First-principles data

crystal	symmetry	method	result
CaYCu	I4mm	DFT (r2SCAN)	unscreened plasma energy of the conduction electrons 3.63 eV; lowest plasmon energy 10.96 eV; −ε_1/ε_2 at 633 nm 0.62; solar energy absorption of an opaque layer 41 %; VLT (10 nm film) 41 %; hyperbolic window width 0.00 eV
LuCo2Ge2	Fmmm	DFT-PBEsol	density of states N(E) averaged over approximately E_F ± 0.4 eV 0.650 states/eV per atom